Simulation summary

Crystal; Space group; Theory; Average distance from the Na site to its 6 nearest neighbors [angstrom]
Na2CdThTe4; No. 10; r2SCAN; 3.261